Computed values

According to DFT-r2SCAN, Zr7Ir3 (space group P63mc, No. 186) has an absorption of a small sphere in water (400 to 700 nm) of 14 μm²/μm³ and an absorption of a small sphere in water (700 to 1350 nm) of 4.4 μm²/μm³.

At the DFT-r2SCAN level, Ru2Zn3 (space group P4132, No. 213) shows an absorption of a small sphere in water (400 to 700 nm) of 10 μm²/μm³ and an absorption of a small sphere in water (700 to 1350 nm) of 3.4 μm²/μm³.

According to DFT-r2SCAN, MgZrTi (space group P4/nmm, No. 129) has an absorption of a small sphere in water (400 to 700 nm) of 13 μm²/μm³ and an absorption of a small sphere in water (700 to 1350 nm) of 3.4 μm²/μm³.

At the DFT-r2SCAN level, Ti3Mn2In (space group P4/mmm, No. 123) shows an absorption of a small sphere in water (400 to 700 nm) of 7.9 μm²/μm³ and an absorption of a small sphere in water (700 to 1350 nm) of 2.8 μm²/μm³.